DFT results

* Hf2AsP (R3m): r²SCAN ω_p 1.40 eV, RMS Fermi velocity 3.52 ×10⁵ m/s, ρ_0 × λ 94.1 ×10⁻¹⁶ Ω m², minimum plasma energy ħω_p 0.99 eV, largest intraband plasma frequency 1.56 eV, product of resistivity and electron mean free path along the most favourable axis 75.8 ×10⁻¹⁶ Ω m²
* YNiRh2Si2 (Imma): r²SCAN ω_p 2.96 eV, RMS Fermi velocity 4.00 ×10⁵ m/s, ρ_0 × λ 24.1 ×10⁻¹⁶ Ω m², minimum plasma energy ħω_p 2.85 eV, largest intraband plasma frequency 3.14 eV, product of resistivity and electron mean free path along the most favourable axis 22.5 ×10⁻¹⁶ Ω m²
* Cu15ZnAl4 (P4/mmm): r²SCAN ω_p 8.21 eV, RMS Fermi velocity 10.5 ×10⁵ m/s, ρ_0 × λ 7.87 ×10⁻¹⁶ Ω m², minimum plasma energy ħω_p 8.02 eV, largest intraband plasma frequency 8.30 eV, product of resistivity and electron mean free path along the most favourable axis 7.59 ×10⁻¹⁶ Ω m²
* La5Pd2Sn (I4/mcm): r²SCAN ω_p 1.92 eV, RMS Fermi velocity 2.07 ×10⁵ m/s, ρ_0 × λ 31.1 ×10⁻¹⁶ Ω m², minimum plasma energy ħω_p 1.56 eV, largest intraband plasma frequency 2.08 eV, product of resistivity and electron mean free path along the most favourable axis 27.6 ×10⁻¹⁶ Ω m²
* Ba5LaO6 (C2/m): r²SCAN ω_p 2.68 eV, RMS Fermi velocity 5.52 ×10⁵ m/s, ρ_0 × λ 38.7 ×10⁻¹⁶ Ω m², minimum plasma energy ħω_p 2.43 eV, largest intraband plasma frequency 3.10 eV, product of resistivity and electron mean free path along the most favourable axis 30.0 ×10⁻¹⁶ Ω m²
* CuAuAl4 (P4/mmm): r²SCAN ω_p 6.90 eV, RMS Fermi velocity 10.4 ×10⁵ m/s, ρ_0 × λ 11.9 ×10⁻¹⁶ Ω m², minimum plasma energy ħω_p 6.08 eV, largest intraband plasma frequency 7.28 eV, product of resistivity and electron mean free path along the most favourable axis 10.6 ×10⁻¹⁶ Ω m²
* Sr3Ag8Zn3 (C2/m): r²SCAN ω_p 4.30 eV, RMS Fermi velocity 6.48 ×10⁵ m/s, ρ_0 × λ 18.3 ×10⁻¹⁶ Ω m², minimum plasma energy ħω_p 3.71 eV, largest intraband plasma frequency 5.11 eV, product of resistivity and electron mean free path along the most favourable axis 13.2 ×10⁻¹⁶ Ω m²
* LaRuIn (C2/m): r²SCAN ω_p 2.88 eV, RMS Fermi velocity 3.79 ×10⁵ m/s, ρ_0 × λ 23.7 ×10⁻¹⁶ Ω m², minimum plasma energy ħω_p 2.63 eV, largest intraband plasma frequency 3.16 eV, product of resistivity and electron mean free path along the most favourable axis 19.5 ×10⁻¹⁶ Ω m²
* Y3Pt4Ga2 (C2/m): r²SCAN ω_p 3.95 eV, RMS Fermi velocity 4.97 ×10⁵ m/s, ρ_0 × λ 16.8 ×10⁻¹⁶ Ω m², minimum plasma energy ħω_p 2.82 eV, largest intraband plasma frequency 5.22 eV, product of resistivity and electron mean free path along the most favourable axis 10.6 ×10⁻¹⁶ Ω m²
* Lu3Co (Pnma): r²SCAN ω_p 1.78 eV, RMS Fermi velocity 1.70 ×10⁵ m/s, ρ_0 × λ 29.5 ×10⁻¹⁶ Ω m², minimum plasma energy ħω_p 1.38 eV, largest intraband plasma frequency 2.09 eV, product of resistivity and electron mean free path along the most favourable axis 22.6 ×10⁻¹⁶ Ω m²
* La3IrGe3 (C2/m): r²SCAN ω_p 2.09 eV, RMS Fermi velocity 2.45 ×10⁵ m/s, ρ_0 × λ 33.0 ×10⁻¹⁶ Ω m², minimum plasma energy ħω_p 1.58 eV, largest intraband plasma frequency 2.47 eV, product of resistivity and electron mean free path along the most favourable axis 26.8 ×10⁻¹⁶ Ω m²
* CaRh6SiSb3 (P-6m2): r²SCAN ω_p 3.03 eV, RMS Fermi velocity 4.01 ×10⁵ m/s, ρ_0 × λ 23.4 ×10⁻¹⁶ Ω m², minimum plasma energy ħω_p 2.78 eV, largest intraband plasma frequency 3.15 eV, product of resistivity and electron mean free path along the most favourable axis 21.6 ×10⁻¹⁶ Ω m²
* In7Bi (I4/mmm): r²SCAN ω_p 7.70 eV, RMS Fermi velocity 11.9 ×10⁵ m/s, ρ_0 × λ 10.5 ×10⁻¹⁶ Ω m², minimum plasma energy ħω_p 6.93 eV, largest intraband plasma frequency 8.06 eV, product of resistivity and electron mean free path along the most favourable axis 9.71 ×10⁻¹⁶ Ω m²
* CaYPd6 (P-6m2): r²SCAN ω_p 3.78 eV, RMS Fermi velocity 4.81 ×10⁵ m/s, ρ_0 × λ 19.1 ×10⁻¹⁶ Ω m², minimum plasma energy ħω_p 3.75 eV, largest intraband plasma frequency 3.84 eV, product of resistivity and electron mean free path along the most favourable axis 15.9 ×10⁻¹⁶ Ω m²
* ordered Sc2AgIn0.5Ga0.5 (R-3m): r²SCAN ω_p 3.12 eV, RMS Fermi velocity 3.64 ×10⁵ m/s, ρ_0 × λ 19.1 ×10⁻¹⁶ Ω m², minimum plasma energy ħω_p 3.10 eV, largest intraband plasma frequency 3.15 eV, product of resistivity and electron mean free path along the most favourable axis 18.9 ×10⁻¹⁶ Ω m²
* HfNi3 (P6_3/mmc): r²SCAN ω_p 2.46 eV, RMS Fermi velocity 3.01 ×10⁵ m/s, ρ_0 × λ 33.8 ×10⁻¹⁶ Ω m², minimum plasma energy ħω_p 2.17 eV, largest intraband plasma frequency 2.95 eV, product of resistivity and electron mean free path along the most favourable axis 19.6 ×10⁻¹⁶ Ω m²
* NaCu4S4 (P-3m1): r²SCAN ω_p 2.87 eV, RMS Fermi velocity 4.60 ×10⁵ m/s, ρ_0 × λ 27.9 ×10⁻¹⁶ Ω m², minimum plasma energy ħω_p 0.25 eV, largest intraband plasma frequency 3.51 eV, product of resistivity and electron mean free path along the most favourable axis 18.7 ×10⁻¹⁶ Ω m²
* Pt8Cu2Sn (C2/m): r²SCAN ω_p 3.37 eV, RMS Fermi velocity 2.90 ×10⁵ m/s, ρ_0 × λ 15.7 ×10⁻¹⁶ Ω m², minimum plasma energy ħω_p 3.21 eV, largest intraband plasma frequency 3.66 eV, product of resistivity and electron mean free path along the most favourable axis 14.7 ×10⁻¹⁶ Ω m²
* BaNi5Si2 (Immm): r²SCAN ω_p 3.44 eV, RMS Fermi velocity 3.42 ×10⁵ m/s, ρ_0 × λ 15.9 ×10⁻¹⁶ Ω m², minimum plasma energy ħω_p 2.80 eV, largest intraband plasma frequency 4.18 eV, product of resistivity and electron mean free path along the most favourable axis 12.9 ×10⁻¹⁶ Ω m²
* Y2CoAl3 (R-3m): r²SCAN ω_p 3.11 eV, RMS Fermi velocity 3.67 ×10⁵ m/s, ρ_0 × λ 19.8 ×10⁻¹⁶ Ω m², minimum plasma energy ħω_p 2.59 eV, largest intraband plasma frequency 3.34 eV, product of resistivity and electron mean free path along the most favourable axis 17.6 ×10⁻¹⁶ Ω m²
* Ba3SiN3 (Cmce): r2SCAN+rVV10 ω_p 1.62 eV, RMS Fermi velocity 3.92 ×10⁵ m/s, ρ_0 × λ 75.6 ×10⁻¹⁶ Ω m², minimum plasma energy ħω_p 0.09 eV, largest intraband plasma frequency 2.04 eV, product of resistivity and electron mean free path along the most favourable axis 48.3 ×10⁻¹⁶ Ω m²
* PaSe5 (Cmcm): r2SCAN+rVV10 ω_p 2.01 eV, RMS Fermi velocity 6.77 ×10⁵ m/s, ρ_0 × λ 84.6 ×10⁻¹⁶ Ω m², minimum plasma energy ħω_p 0.12 eV, largest intraband plasma frequency 3.46 eV, product of resistivity and electron mean free path along the most favourable axis 28.4 ×10⁻¹⁶ Ω m²
* Li2Pd5Sn (I4/mmm): r²SCAN ω_p 3.79 eV, RMS Fermi velocity 5.11 ×10⁵ m/s, ρ_0 × λ 18.3 ×10⁻¹⁶ Ω m², minimum plasma energy ħω_p 3.58 eV, largest intraband plasma frequency 4.18 eV, product of resistivity and electron mean free path along the most favourable axis 15.0 ×10⁻¹⁶ Ω m²
* Ca2AgAu2 (Immm): r²SCAN ω_p 5.09 eV, RMS Fermi velocity 7.36 ×10⁵ m/s, ρ_0 × λ 14.9 ×10⁻¹⁶ Ω m², minimum plasma energy ħω_p 4.42 eV, largest intraband plasma frequency 6.11 eV, product of resistivity and electron mean free path along the most favourable axis 10.8 ×10⁻¹⁶ Ω m²
* Zn2Ga8Al3 (Cmmm): r²SCAN ω_p 7.54 eV, RMS Fermi velocity 11.2 ×10⁵ m/s, ρ_0 × λ 10.3 ×10⁻¹⁶ Ω m², minimum plasma energy ħω_p 7.37 eV, largest intraband plasma frequency 7.63 eV, product of resistivity and electron mean free path along the most favourable axis 10.0 ×10⁻¹⁶ Ω m²
* La3P (Pnma): r2SCAN+rVV10 ω_p 1.78 eV, RMS Fermi velocity 2.21 ×10⁵ m/s, ρ_0 × λ 37.5 ×10⁻¹⁶ Ω m², minimum plasma energy ħω_p 1.76 eV, largest intraband plasma frequency 1.81 eV, product of resistivity and electron mean free path along the most favourable axis 34.7 ×10⁻¹⁶ Ω m²
* Mn8Ga4CN3 (P-3m1): r²SCAN ω_p 2.27 eV, RMS Fermi velocity 2.32 ×10⁵ m/s, ρ_0 × λ 24.6 ×10⁻¹⁶ Ω m², minimum plasma energy ħω_p 1.50 eV, largest intraband plasma frequency 2.56 eV, product of resistivity and electron mean free path along the most favourable axis 19.7 ×10⁻¹⁶ Ω m²
* Ag5MnCl8 (I-4): r2SCAN+U+rVV10 ω_p 1.02 eV, RMS Fermi velocity 1.22 ×10⁵ m/s, ρ_0 × λ 62.4 ×10⁻¹⁶ Ω m², minimum plasma energy ħω_p 0.95 eV, largest intraband plasma frequency 1.05 eV, product of resistivity and electron mean free path along the most favourable axis 60.4 ×10⁻¹⁶ Ω m²
* YCr6Si6 (Amm2): r²SCAN ω_p 1.71 eV, RMS Fermi velocity 1.91 ×10⁵ m/s, ρ_0 × λ 36.5 ×10⁻¹⁶ Ω m², minimum plasma energy ħω_p 1.23 eV, largest intraband plasma frequency 2.04 eV, product of resistivity and electron mean free path along the most favourable axis 27.0 ×10⁻¹⁶ Ω m²
* FeCo3 (Pm-3m): r²SCAN ω_p 7.18 eV, RMS Fermi velocity 6.39 ×10⁵ m/s, ρ_0 × λ 7.28 ×10⁻¹⁶ Ω m², spin polarization P of the electric current 49 %
* SrRhCuSi2 (I-4m2): r²SCAN ω_p 5.01 eV, RMS Fermi velocity 5.53 ×10⁵ m/s, ρ_0 × λ 11.7 ×10⁻¹⁶ Ω m², minimum plasma energy ħω_p 5.01 eV, largest intraband plasma frequency 5.02 eV, product of resistivity and electron mean free path along the most favourable axis 11.0 ×10⁻¹⁶ Ω m²
* Ba2Ag (C2/m): r²SCAN ω_p 2.26 eV, RMS Fermi velocity 3.06 ×10⁵ m/s, ρ_0 × λ 31.9 ×10⁻¹⁶ Ω m², minimum plasma energy ħω_p 2.05 eV, largest intraband plasma frequency 2.62 eV, product of resistivity and electron mean free path along the most favourable axis 23.9 ×10⁻¹⁶ Ω m²